First-principles data

- Ba3Ir4Sn4 in I-43m: DFT (r2SCAN) occupation n_5p per Sn atom 3.1, tin 5p band centre (filled states only, Fermi level at zero) -2.69 eV
- BaBi intermetallic in C2/m: r2SCAN+rVV10 occupation n_5p per Ba atom 6.0, barium 5p band centre (filled states only, Fermi level at zero) -14.11 eV, occupation n_6s per Bi atom 1.8, bismuth 6s band centre (filled states only, Fermi level at zero) -10.41 eV, occupation n_6p per Bi atom 4.4, bismuth 6p band centre (filled states only, Fermi level at zero) -1.86 eV
- Zr2AuSb3 in P-4m2: DFT (r2SCAN) occupation n_5p per Sb atom 3.6, antimony 5p band centre (filled states only, Fermi level at zero) -2.78 eV
- η-carbide-type W3Fe3N: DFT (r2SCAN) occupation n_5d per W atom 4.9, tungsten 5d band centre (filled states only, Fermi level at zero) -3.18 eV, occupation n_3d per Fe atom 6.7, iron 3d band centre (filled states only, Fermi level at zero) -2.88 eV, occupation n_2p per N atom 4.1, nitrogen 2p band centre (filled states only, Fermi level at zero) -7.24 eV
- La2CoAgN (lanthanum cobalt silver nitride) in P4/mmm: DFT (r2SCAN) occupation n_4d per Ag atom 9.7, silver 4d band centre (filled states only, Fermi level at zero) -5.40 eV, occupation n_2p per N atom 4.1, nitrogen 2p band centre (filled states only, Fermi level at zero) -4.23 eV
- Ga2S3 in I41md: r2SCAN+rVV10 occupation n_4s per Ga atom 1.0, VBM-referenced center of mass of the occupied Ga 4s partial DOS -7.18 eV, occupation n_4p per Ga atom 1.7, occupation n_3p per S atom 4.5, VBM-referenced center of mass of the occupied S 3p partial DOS -2.33 eV
- Rb6PaO6 (rubidium protactinium oxide) in R-3: DFT (r2SCAN) occupation n_2p per O atom 5.0, oxygen 2p band centre (filled states only, Fermi level at zero) -1.21 eV
- K3AcNp2Se6 (potassium actinium neptunium selenide) in C2/m: r2SCAN+rVV10 occupation n_5f per Np atom 4.2, VBM-referenced center of mass of the occupied Np 5f partial DOS -0.61 eV, occupation n_4p per Se atom 4.8, VBM-referenced center of mass of the occupied Se 4p partial DOS -2.67 eV
- LuRhZn4 intermetallic in F-43m: DFT (r2SCAN) occupation n_3d per Zn atom 9.9, VBM-referenced center of mass of the occupied Zn 3d partial DOS -8.10 eV
- Ti5Ga11 intermetallic in P4mm: DFT (r2SCAN) occupation n_3d per Ti atom 3.1, titanium 3d band centre (filled states only, Fermi level at zero) -1.81 eV, occupation n_4s per Ga atom 1.0, gallium 4s band centre (filled states only, Fermi level at zero) -6.86 eV, occupation n_4p per Ga atom 2.2, gallium 4p band centre (filled states only, Fermi level at zero) -4.15 eV
- C20H14O10Zn in P-1: r2SCAN+rVV10 occupation n_3d per Zn atom 10, VBM-referenced center of mass of the occupied Zn 3d partial DOS -3.75 eV, occupation n_1s per H atom 0.6, VBM-referenced center of mass of the occupied H 1s partial DOS -5.83 eV, occupation n_2p per C atom 2.6, VBM-referenced center of mass of the occupied C 2p partial DOS -4.96 eV
- Mn3Ru in Cmcm: DFT (r2SCAN) occupation n_3d per Mn atom 5.6, manganese 3d band centre (filled states only, Fermi level at zero) -3.13 eV, occupation n_4d per Ru atom 7.6, ruthenium 4d band centre (filled states only, Fermi level at zero) -2.36 eV
- Sc5HfZn6 intermetallic in Cmmm: DFT (r2SCAN) occupation n_3d per Sc atom 2.1, scandium 3d band centre (filled states only, Fermi level at zero) -1.57 eV, occupation n_5d per Hf atom 3.7, hafnium 5d band centre (filled states only, Fermi level at zero) -1.78 eV, occupation n_3d per Zn atom 9.9, zinc 3d band centre (filled states only, Fermi level at zero) -7.24 eV
- nickel(II) formate dihydrate in P21/c: r2SCAN+U+rVV10 occupation n_3d per Ni atom 8.2, VBM-referenced center of mass of the occupied Ni 3d partial DOS -1.94 eV, occupation n_1s per H atom 0.5, VBM-referenced center of mass of the occupied H 1s partial DOS -6.36 eV, occupation n_2p per C atom 2.0, VBM-referenced center of mass of the occupied C 2p partial DOS -6.10 eV
- K4InPu3O12 (potassium indium plutonium oxide) in P-1: r2SCAN+U occupation n_3p per K atom 5.9, VBM-referenced center of mass of the occupied K 3p partial DOS -12.07 eV, occupation n_5s per In atom 0.6, VBM-referenced center of mass of the occupied In 5s partial DOS -5.40 eV, occupation n_5p per In atom 0.7, VBM-referenced center of mass of the occupied In 5p partial DOS -3.51 eV
- Cs2PbZnO4 (cesium lead zinc oxide) in I-4: DFT (r2SCAN) occupation n_3d per Zn atom 9.9, VBM-referenced center of mass of the occupied Zn 3d partial DOS -4.34 eV, occupation n_2p per O atom 5.1, VBM-referenced center of mass of the occupied O 2p partial DOS -1.59 eV
- Y2Fe2C3 (yttrium iron carbide) in C2/m: DFT (r2SCAN) occupation n_4d per Y atom 2.0, occupation n_3d per Fe atom 6.6, iron 3d band centre (filled states only, Fermi level at zero) -3.01 eV, occupation n_2p per C atom 3.3, carbon 2p band centre (filled states only, Fermi level at zero) -3.73 eV
- Ca3PdAg8 intermetallic in R3m: DFT (r2SCAN) occupation n_4d per Pd atom 9.7, palladium 4d band centre (filled states only, Fermi level at zero) -1.95 eV, occupation n_4d per Ag atom 9.9, silver 4d band centre (filled states only, Fermi level at zero) -5.05 eV
- Sr3Mn2GaO9 (strontium manganese gallium oxide) in P-3m1: r2SCAN+U occupation n_3d per Mn atom 4.8, manganese 3d band centre (filled states only, Fermi level at zero) -3.87 eV, occupation n_4s per Ga atom 0.4, gallium 4s band centre (filled states only, Fermi level at zero) -6.66 eV, occupation n_4p per Ga atom 0.7, gallium 4p band centre (filled states only, Fermi level at zero) -4.22 eV
- Ru2VGe in Fm-3m: DFT (r2SCAN) occupation n_4p per Ge atom 2.8, germanium 4p band centre (filled states only, Fermi level at zero) -5.12 eV
- La8Ru2C in C2/m: DFT (r2SCAN) occupation n_2p per C atom 3.1, carbon 2p band centre (filled states only, Fermi level at zero) -1.88 eV
- GeNb2Se4 in P21/c: r2SCAN+rVV10 occupation n_4s per Ge atom 1.4, VBM-referenced center of mass of the occupied Ge 4s partial DOS -9.40 eV, occupation n_4p per Ge atom 2.5, occupation n_4d per Nb atom 4.2, VBM-referenced center of mass of the occupied Nb 4d partial DOS -3.22 eV, occupation n_4p per Se atom 4.3
- Rh2Zn2Si (rhodium zinc silicide) in P4/mbm: DFT (r2SCAN) occupation n_4d per Rh atom 8.6, rhodium 4d band centre (filled states only, Fermi level at zero) -3.26 eV, occupation n_3d per Zn atom 10, zinc 3d band centre (filled states only, Fermi level at zero) -7.49 eV, occupation n_3p per Si atom 2.8, silicon 3p band centre (filled states only, Fermi level at zero) -4.65 eV
- Ba2LaSe3 (barium lanthanum selenide) in P-3m1: r2SCAN+rVV10 occupation n_5p per Ba atom 6.0, barium 5p band centre (filled states only, Fermi level at zero) -14.28 eV, occupation n_5d per La atom 2.1, occupation n_4f per La atom 0.2, lanthanum 4f band centre (filled states only, Fermi level at zero) -3.02 eV, occupation n_4p per Se atom 5.1